| Formula | Symmetry | Case | Theory | Result |
|---|---|---|---|---|
| Hf₃VO₈ | No. 12 | - | PBEsol0 | calculated energy separation between the highest filled and lowest empty states 3.401 eV; maximum site-projected spin moment 0.993 μ_B |
| ScZrPtPd(110) | No. 216 | 4.6 Å thin film | PBEsol | WF 3.68 eV |